First-principles data

Tl₄CdSb₄Se (space group R3m, #160) was studied in DFT (PBEsol) (remark: without LO-TO splitting), where its highest optical phonon frequency at Γ equals 157 cm-1.

IrMoTa₂ (space group Fm3̄m, #225) was studied in HSE06 hybrid DFT (remark: without LO-TO splitting), where its highest optical phonon frequency at Γ equals 243 cm-1.

TiPtMo (space group Cmmm, #65) was studied in HSE06 hybrid DFT (remark: without LO-TO splitting), where its highest optical phonon frequency at Γ equals 293 cm-1.

RuP₃ (space group P1̄, #2) was studied in r2SCAN meta-GGA (remark: without LO-TO splitting), where its highest optical phonon frequency at Γ equals 525 cm-1.

antiperovskite AlTi₃C (under uniaxial strain of +1.5% in the [110] direction) was studied in SevenNet-l3i5 (machine-learned potential) (remark: without LO-TO splitting), where its highest optical phonon frequency at Γ equals 601 cm-1.

Al₅N₂P₃ (space group R3m, #160) was studied in PET-MAD-S 1.6 (machine-learned potential) (remark: without LO-TO splitting), where its highest optical phonon frequency at Γ equals 726 cm-1.

full-Heusler Co₂MnGe was studied in HSE06 hybrid DFT (remark: without LO-TO splitting), where its highest optical phonon frequency at Γ equals 279 cm-1.

PtZr₃ (space group Cmcm, #63) was studied in DFT (PBEsol) (remark: without LO-TO splitting), where its highest optical phonon frequency at Γ equals 221 cm-1.

Within r²SCAN+rVV10, ZnIn2Se2S2 (space group C2) (remark: without LO-TO splitting) is found to have a highest optical phonon frequency at Γ of 316 cm-1.

Within EAM (force field), Cu₅Co₄ (space group I4/mmm, #139) (remark: without LO-TO splitting) is found to have a highest optical phonon frequency at Γ of 256 cm-1.

Within rVV10, KC₂N₅H₄O₆ (space group P1, #1) (remark: without LO-TO splitting) is found to have a highest optical phonon frequency at Γ of 3541 cm-1.

Within r2SCAN meta-GGA, PbIn₂CdO₆ (space group R3, #146) (remark: without LO-TO splitting) is found to have a highest optical phonon frequency at Γ of 596 cm-1.